DFT results

crystal, space group, system, theory, remark, result
BaTi₆O₁₃, "P1̄, no. 2", scandium on the barium site, the study of a defect in HSE06 (with r2SCAN's lattice and size correction), -, EC − ED (HSE06) 0.73 eV; HSE06-calculated depth ΔE of the deepest defect level from the closer of Ec and Ev 0.73 eV
BaPbSe₂, "C2/c, no. 15", potassium on the barium site, the study of a defect in HSE06 (with r2SCAN's lattice and size correction), -, EC − ED (HSE06) 2.06 eV; HSE06 defect acceptor level above the VBM 0.18 eV; HSE06-calculated depth ΔE of the deepest defect level from the closer of Ec and Ev 0.18 eV
BaSm₅Al₃Si₉ON₂₀, "P1, no. 1", interstitial silver, the study of a defect in HSE06 (with r2SCAN's lattice and size correction), 4f levels left out, EC − ED (HSE06) 1.64 eV; HSE06 defect acceptor level above the VBM 2.73 eV; HSE06-calculated depth ΔE of the deepest defect level from the closer of Ec and Ev 1.64 eV
Sr₇W₄O₁₉, "C2/m, no. 12", yttrium on the strontium site, the study of a defect in HSE06 (with r2SCAN's lattice and size correction), -, EC − ED (HSE06) 0.51 eV; HSE06-calculated depth ΔE of the deepest defect level from the closer of Ec and Ev 0.51 eV
pyrochlore In₂Ge₂O₇, -, oxygen vacancy, a hydrogen-like model (on r2SCAN's band mass), a hydrogen-like estimate, EC − ED (HSE06) 0.01 eV; HSE06-calculated depth ΔE of the deepest defect level from the closer of Ec and Ev 0.03 eV
ordered InAs₀.₅P₀.₅, "P4̄m2, no. 115", interstitial hydrogen, a hydrogen-like model (on r2SCAN+rVV10's band mass), a hydrogen-like estimate, EC − ED (HSE06) 0.00 eV; HSE06-calculated depth ΔE of the deepest defect level from the closer of Ec and Ev 0.00 eV